Task: estimate the HSE06 result for a sodium-on-zinc substitution in wurtzite zinc oxide (remark: a level of Na_Zn may be missing; shallow levels aren't counted).
Answer: stable charge state for all Fermi levels in the gap -1 e

Q: What does HSE06 give for germanium at a substitutional site neighboring antimony at a substitutional site in diamond cubic silicon in Fd-3m (remark: shallow levels aren't counted)?
A: The stable charge state for all Fermi levels in the gap is 1 e.

Q: What does HSE06 give for tin at a substitutional site neighboring tin at a substitutional site in diamond-cubic germanium in Fd-3m (remark: shallow levels aren't counted)?
A: The stable charge state for all Fermi levels in the gap is 0 e.

Q: What does HSE06 give for a gallium-on-aluminum substitution neighboring a scandium-on-aluminum substitution in wurtzite aluminum nitride (remark: shallow levels aren't counted)?
A: The stable charge state for all Fermi levels in the gap is 0 e.